Simulation summary

As measured, BeAl6O10 (phase not stated) has a formation enthalpy of -1342.6 kcal/mol (298 K). r2SCAN+D4 gives BeAl6O10 (space group P2_1/c) a formation enthalpy of -3.32 eV atom⁻¹.